Computed values

| crystal | space group | functional | resistivity times mean free path, ρλ (in the basal plane) [10⁻¹⁶ Ω m²] | resistivity times mean free path, ρλ (along c) [10⁻¹⁶ Ω m²] | Poisson's ratio (Hill average) | longitudinal speed of sound in a polycrystal [km/s] | transverse speed of sound in a polycrystal [km/s] | elastic Debye temperature [K] |
|---|---|---|---|---|---|---|---|---|
| hexagonal Ru4RhPt | P-6m2 | DFT-PBEsol | 4.847 | 6.613 | 0.297 | 6.081 | 3.270 | 454.7 |